W2MnFe5B2 (space group P4/mbm)
functional: r²SCAN
unit cell volume (20 atoms): 212.2 Å³

CeO2 (space group P42/mnm)
functional: PBEsol
unit cell volume (Z = 2): 92.82 Å³

Ba2Si2HF (space group Amm2)
functional: r²SCAN
unit cell volume (12 atoms): 287.4 Å³

Ba3TaTi2O9 (space group P4/mmm)
functional: r²SCAN
unit cell volume (15 atoms): 197.9 Å³
volume per atom: 13.19 Å³

Rb2TiCl2Br4 (space group C2/m)
functional: r²SCAN
unit cell volume (Z = 2): 557.0 Å³

Ti4CuN2 (space group R-3m)
functional: r²SCAN
unit cell volume (hexagonal axes, 21 atoms): 259.3 Å³
volume per atom: 12.35 Å³

Sc3CoAl3Si2 (space group P-62m)
functional: MACE-MPA-0 (machine-learned potential)
unit cell volume (Z = 1): 146.8 Å³
volume per atom: 16.31 Å³

Ru4RhPt3 (space group P4mm)
functional: PET-OMAD-S (machine-learned potential)
unit cell volume: 111.8 Å³
number of atoms in the cell: 8
volume per atom: 13.97 Å³

Ti2Nb3N5 (space group P-6m2)
functional: PET-OMat-S (machine-learned potential)
unit cell volume (Z = 1): 106.4 Å³

ZrTaGe2Si2 (space group C2)
functional: PBE
unit cell volume: 196.9 Å³
number of formula units Z: 2

Mg7Zn2Ga2 (space group C2/m)
functional: r²SCAN
unit cell volume: 429.4 Å³
number of formula units Z: 2
volume per atom: 19.52 Å³

Ca3CrN4 (space group Pnma)
functional: r²SCAN
unit cell volume: 433.0 Å³
number of formula units Z: 4